First-principles data

We ran r2SCAN on Ge and Zn on each other's sites in Zn2Ge3O8 (space group P4332) (charge: 0) and found that its total energy change on exchanging the positions of two nearby atoms is 2.02 eV.
When the Rh_Ti + Ti_Rh antisite pair in RhTi2 (space group I4/mmm) (charge: 0) is calculated with r2SCAN, the total energy change on exchanging the positions of two nearby atoms is 1.86 eV.
When Ca and Ga on each other's sites in CaGa2O4 (space group Pna21) (charge: 0) is calculated with r2SCAN, the total energy change on exchanging the positions of two nearby atoms is 2.15 eV.
When the Ce_Ni + Ni_Ce antisite pair in Ni2Ce (space group Fd-3m) (charge: 0) is calculated with r2SCAN, the total energy change on exchanging the positions of two nearby atoms is 1.52 eV.